Simulation summary

When MgPd8Te2 (C2/m) is calculated with DFT-r2SCAN, the intensity reflection coefficient at 450 nm is 56 %, the intensity reflection coefficient at 550 nm is 60 %, the intensity reflection coefficient at 633 nm is 58 % and the intensity reflection coefficient at 650 nm is 59 %.
We ran DFT-r2SCAN on Sc2Ru2Ga (Immm, No. 71) and found that its intensity reflection coefficient at 450 nm is 53 %, its intensity reflection coefficient at 550 nm is 54 %, its intensity reflection coefficient at 633 nm is 52 % and its intensity reflection coefficient at 650 nm is 52 %.
When IrPdGe2 (Pmc21, No. 26) is calculated with DFT-r2SCAN, the intensity reflection coefficient at 450 nm is 50 %, the intensity reflection coefficient at 550 nm is 51 %, the intensity reflection coefficient at 633 nm is 50 % and the intensity reflection coefficient at 650 nm is 50 %.
When SrIn2Ga (Amm2) is calculated with DFT-r2SCAN, the intensity reflection coefficient at 450 nm is 68 %, the intensity reflection coefficient at 550 nm is 66 %, the intensity reflection coefficient at 633 nm is 63 % and the intensity reflection coefficient at 650 nm is 63 %.
We ran DFT-r2SCAN on YMg4Al2 (Cmmm, No. 65) and found that its intensity reflection coefficient at 450 nm is 70 %, its intensity reflection coefficient at 550 nm is 66 %, its intensity reflection coefficient at 633 nm is 69 % and its intensity reflection coefficient at 650 nm is 69 %.
When Ag4SiTe5 (I4, No. 79) is calculated with r2SCAN+rVV10, the intensity reflection coefficient at 450 nm is 34 %, the intensity reflection coefficient at 550 nm is 34 %, the intensity reflection coefficient at 633 nm is 37 % and the intensity reflection coefficient at 650 nm is 38 %.
When HfNb5C6 (C2/m, No. 12) is calculated with DFT-r2SCAN, the intensity reflection coefficient at 450 nm is 32 %, the intensity reflection coefficient at 550 nm is 36 %, the intensity reflection coefficient at 633 nm is 46 % and the intensity reflection coefficient at 650 nm is 47 %.
When MgZnGa4 (Pmmm) is calculated with DFT-r2SCAN, the intensity reflection coefficient at 450 nm is 88 %, the intensity reflection coefficient at 550 nm is 87 %, the intensity reflection coefficient at 633 nm is 86 % and the intensity reflection coefficient at 650 nm is 86 %.
We ran DFT-r2SCAN on Pd4AgAu3 (P2/m) and found that its intensity reflection coefficient at 450 nm is 55 %, its intensity reflection coefficient at 550 nm is 61 %, its intensity reflection coefficient at 633 nm is 64 % and its intensity reflection coefficient at 650 nm is 64 %.
We ran DFT-r2SCAN on MgCu5Ge2 (P4/mmm, No. 123) and found that its intensity reflection coefficient at 450 nm is 61 %, its intensity reflection coefficient at 550 nm is 60 %, its intensity reflection coefficient at 633 nm is 56 % and its intensity reflection coefficient at 650 nm is 55 %.
When TeSe2 (Cmmm, No. 65) is calculated with r2SCAN+rVV10, the intensity reflection coefficient at 450 nm is 48 %, the intensity reflection coefficient at 550 nm is 57 %, the intensity reflection coefficient at 633 nm is 53 % and the intensity reflection coefficient at 650 nm is 53 %.
We ran DFT-r2SCAN on HoCuP2 (P4/nmm) and found that its intensity reflection coefficient at 450 nm is 36 %, its intensity reflection coefficient at 550 nm is 43 %, its intensity reflection coefficient at 633 nm is 45 % and its intensity reflection coefficient at 650 nm is 46 %.
We ran DFT-r2SCAN on Ba2AgZn (P4/mmm, No. 123) and found that its intensity reflection coefficient at 450 nm is 49 %, its intensity reflection coefficient at 550 nm is 36 %, its intensity reflection coefficient at 633 nm is 41 % and its intensity reflection coefficient at 650 nm is 46 %.
When YPt2Ag (P4/mmm) is calculated with DFT-r2SCAN, the intensity reflection coefficient at 450 nm is 59 %, the intensity reflection coefficient at 550 nm is 57 %, the intensity reflection coefficient at 633 nm is 60 % and the intensity reflection coefficient at 650 nm is 61 %.
We ran DFT-r2SCAN on CeRhSi3 (I4mm, No. 107) and found that its intensity reflection coefficient at 450 nm is 50 %, its intensity reflection coefficient at 550 nm is 53 %, its intensity reflection coefficient at 633 nm is 57 % and its intensity reflection coefficient at 650 nm is 58 %.
We ran r2SCAN+rVV10 on CuGa2Te4 (P-42m, No. 111) and found that its intensity reflection coefficient at 450 nm is 32 %, its intensity reflection coefficient at 550 nm is 28 %, its intensity reflection coefficient at 633 nm is 22 % and its intensity reflection coefficient at 650 nm is 22 %.
When ordered SnTe0.5Se0.5 (R-3m, No. 166) is calculated with r2SCAN+rVV10, the intensity reflection coefficient at 450 nm is 69 %, the intensity reflection coefficient at 550 nm is 67 %, the intensity reflection coefficient at 633 nm is 72 % and the intensity reflection coefficient at 650 nm is 71 %.
We ran DFT-r2SCAN on NaPdH3 (Pm-3m, No. 221) and found that its intensity reflection coefficient at 450 nm is 77 %, its intensity reflection coefficient at 550 nm is 73 %, its intensity reflection coefficient at 633 nm is 58 % and its intensity reflection coefficient at 650 nm is 56 %.
We ran DFT-r2SCAN on Sc2Ga2Sn (P4/mbm, No. 127) and found that its intensity reflection coefficient at 450 nm is 55 %, its intensity reflection coefficient at 550 nm is 57 %, its intensity reflection coefficient at 633 nm is 54 % and its intensity reflection coefficient at 650 nm is 53 %.
When La6SnSe5 (C2/m, No. 12) is calculated with r2SCAN+rVV10, the intensity reflection coefficient at 450 nm is 26 %, the intensity reflection coefficient at 550 nm is 27 %, the intensity reflection coefficient at 633 nm is 32 % and the intensity reflection coefficient at 650 nm is 32 %.
We ran DFT-r2SCAN on Pt5AuSi (P4/mmm, No. 123) and found that its intensity reflection coefficient at 450 nm is 55 %, its intensity reflection coefficient at 550 nm is 64 %, its intensity reflection coefficient at 633 nm is 65 % and its intensity reflection coefficient at 650 nm is 65 %.
We ran r2SCAN+rVV10 on LaY2As3 (P-3m1, No. 164) and found that its intensity reflection coefficient at 450 nm is 34 %, its intensity reflection coefficient at 550 nm is 34 %, its intensity reflection coefficient at 633 nm is 36 % and its intensity reflection coefficient at 650 nm is 36 %.
We ran r2SCAN+rVV10 on SnSbAs2 (Cm, No. 8) and found that its intensity reflection coefficient at 450 nm is 76 %, its intensity reflection coefficient at 550 nm is 75 %, its intensity reflection coefficient at 633 nm is 72 % and its intensity reflection coefficient at 650 nm is 72 %.
When Ba3Pd2Ga3 (Cmcm, No. 63) is calculated with DFT-r2SCAN, the intensity reflection coefficient at 450 nm is 47 %, the intensity reflection coefficient at 550 nm is 49 %, the intensity reflection coefficient at 633 nm is 55 % and the intensity reflection coefficient at 650 nm is 57 %.